Simulation summary

Calculations on LiAgCl4 (C2/c) with r2SCAN+rVV10 yield a m<sub>h</sub>* (DOS) of 3.4 m_0, an effective density of states in the valence band at 300 K of 1.6e+20 cm^-3 and a ΔE(VB1–VB2) of 0.00 eV.
With r2SCAN+U+rVV10, we obtain for CoCl<sub>3</sub>F<sub>4</sub> (P-1, no. 2) a ΔE<sub>f</sub> of -1.12 eV atom⁻¹.